Computed values

crystal & symmetry & theory & density of states at the Fermi level [per eV per atom] \\
\hline
Sc₃RuAu₂ & No. 123 & DFT (r2SCAN) & 0.56 \\
GaAl₂Ge & No. 160 & DFT (r2SCAN) & 0.23 \\
Zr₅Sb & No. 65 & DFT (r2SCAN) & 1.13 \\
ZrRhAu & No. 107 & DFT (r2SCAN) & 0.69 \\
La₃Mg₃IrAu₂ & No. 189 & DFT (r2SCAN) & 0.79 \\
CoRh3Ga2 & P4/mmm & DFT (r2SCAN) & 0.52 \\
La₂Cr₂C₂N & No. 12 & DFT (r2SCAN) & 0.52 \\
RhCuAl₂ & No. 123 & DFT (r2SCAN) & 0.33 \\